DFT results

With DFT (r2SCAN), we obtain for La2Co15Cu2 (space group R-3m) a net magnetic moment of 25.3 μB/formula unit.
Calculations on CoFe (space group Cmmm) with LAK yield a net magnetic moment of 4.68 μB/formula unit.
Calculations on SrTh₂N₂H₄ (space group I4/mmm) with DFT (r2SCAN) yield a net magnetic moment of 0.00 μB/formula unit.
With DFT (r2SCAN), we obtain for Ca₃Mg (space group P4/mmm) a net magnetic moment of 0.00 μB/formula unit.
Calculations on Sc₂Si (space group Pnma) with r²SCAN+rVV10 yield a net magnetic moment of 1.81 μB/formula unit.
Calculations on Rb2Cu2SnTe4 (space group C2/c) with DFT (r2SCAN) yield a net magnetic moment of 0.00 μB/formula unit.
With DFT (r2SCAN), we obtain for SrAg₅Bi₃ (space group P3) a net magnetic moment of 0.00 μB/formula unit.
With RPBE, we obtain for Mo₆CoIr (space group Pm3̄) (remark: another spin order may be lower) a net magnetic moment of 1.90 μB/formula unit.
Calculations on Pb₂AlNbO₆ (space group Fm3̄m) with DFT (r2SCAN) yield a net magnetic moment of 0.00 μB/formula unit.
With DFT (r2SCAN), we obtain for TaGa2Si (space group I4/mmm) a net magnetic moment of 0.00 μB/formula unit.
With DFT (r2SCAN), we obtain for Mn2GaAl3B2 (space group Pmmn) a net magnetic moment of 0.00 μB/formula unit.
With DFT (r2SCAN), we obtain for Cs₂LiCoH₆ (space group P3̄m1) a net magnetic moment of 0.00 μB/formula unit.
Calculations on NaTiI4 (space group P2/m) with r²SCAN+U+rVV10 yield a net magnetic moment of 1.00 μB/formula unit.
With DFT (r2SCAN), we obtain for Ti₂Mo₃CrC₆ (space group P6̄m2) a net magnetic moment of 0.00 μB/formula unit.
Calculations on Ca4FeO5 (space group C2/m) with r²SCAN+U (remark: the magnetic order is undecided) yield a net magnetic moment of 4.0 μB/formula unit.
Calculations on KVS₂O₈ (space group C2/m) with DFT (PBEsol) (remark: other calculations of this phase find no net moment) yield a net magnetic moment of 2.00 μB/formula unit.